Q: What does PET-OMat-S+D3(BJ) (machine-learned potential) give for orthorhombic C1 Se6 Sn2 (C222, no. 21)?
A: The unit cell volume is 603.6 Å³ and the number of formula units Z is 2.

Task: estimate the bond-order (force field) result for monoclinic Cd4 Se1 Te3 (Pm, no. 6).
Answer: unit cell volume 258.6 Å³ and number of formula units Z 1

Q: What does PET-OMAD-S+D3(BJ) (machine-learned potential) give for cubic Hf3 O8 Si1 (P-43m, no. 215)?
A: The unit cell volume (12 atoms) is 121.4 Å³.

Q: What does BEEF-vdW give for K3Ta2AsS11 (Cc)?
A: The unit cell volume is 1829 Å³, the number of formula units Z is 4 and the volume per atom is 26.90 Å³.

Task: estimate the DFT-PBEsol result for hexagonal Er1 H3 O3 (P6_3/m, no. 176) (remark: not the ground state).
Answer: unit cell volume (Z = 2) 115.9 Å³

Q: What does DFT (r2SCAN) give for rhombohedral La2Zn15Ga2 intermetallic (R-3m, no. 166)?
A: The unit cell volume (hexagonal axes) is 937.6 Å³ and the number of atoms in the cell is 57.

Q: What does DFT (r2SCAN) give for monoclinic hafnium molybdenum oxide (HfMo2O5) (C2/c, no. 15)?
A: The unit cell volume is 1806 Å³ and the number of formula units Z is 20.

Task: estimate the PET-OMAD-S (machine-learned potential) result for rhombohedral Cs1 Ge1 H3 (R3m, no. 160).
Answer: unit cell volume (hexagonal axes, Z = 3) 283.5 Å³ and volume per atom 18.90 Å³

Q: What does DFT (r2SCAN) give for trigonal lithium mercury gallium fluoride (LiHgGaF6) (P-31c, no. 163)?
A: The unit cell volume (Z = 2) is 209.5 Å³ and the volume per atom is 11.64 Å³.

Task: estimate the OFR2 result for trigonal sodium lithium tin fluoride (NaLiSnF6) (P312, no. 149).
Answer: unit cell volume (Z = 1) 108.0 Å³ and volume per atom 12.00 Å³

Q: What does r2SCAN+rVV10 give for Hf3Bi (I-4)?
A: The unit cell volume (32 atoms) is 732.2 Å³.

Task: estimate the DFT-PBEsol result for FeSi-type cobalt monosilicide.
Answer: unit cell volume (Z = 4) 85.12 Å³

Task: estimate the rev-vdW-DF2 result for MoReS2Se2 (P-6m2).
Answer: unit cell volume 112.0 Å³ and number of atoms in the cell 6

Task: estimate the PET-OMAD-S (machine-learned potential) result for cubic silver molybdate (Ag2MoO4) (Fd-3m, no. 227).
Answer: unit cell volume (56 atoms) 782.0 Å³

Task: estimate the rVV10 result for hexagonal La2O3 (P-3m1).
Answer: unit cell volume 84.23 Å³ and number of atoms in the cell 5

Q: What does DFT (r2SCAN) give for monoclinic zirconium platinum nickel silicide (Zr2PtNiSi4) (Pm, no. 6)?
A: The unit cell volume (Z = 1) is 127.0 Å³.